DFT results

With r2SCAN+U, we obtain for Sr2CoMnO6 (strontium cobalt manganese oxide) [Fm-3m] a conventional cell volume of 454.8 Å³ and a number of atoms in the cell of 40. Calculations on Sc2HfN3 (scandium hafnium nitride) [Immm] with BEEF-vdW yield a unit-cell volume (12 atoms) of 138.6 Å³.